Computed values

* ScPtAs [F-43m]: r2SCAN interband ε2 at 0.5 eV 7.1, interband ε2 at 0.75 eV 7.2, interband ε2 at 1 eV 7.1, interband ε2 at 1.25 eV 7.1, interband ε2 at 1.5 eV 7.3, interband ε2 at 2 eV 12
* La3Ga2Ge3 [I4cm]: r2SCAN interband ε2 at 3 eV 16, interband ε2 at 5 eV 8.6